Simulation summary

Compound & Space group & Method & Result \\
\hline
Y2VMoO7 & Imma & r2SCAN+U & magnetic moment per formula unit 3.00 μB \\
Ra3H & P6322, no. 182 & r2SCAN meta-GGA & total magnetic moment 0.83 μB per formula unit \\
Ag2MoO4 & Fd-3m & HSE06 hybrid DFT & magnetic moment 0.00 μB per formula unit \\
Ca14CdZnO16 & P4mm & HSE06 hybrid DFT & total spin moment 0.00 μB per formula unit \\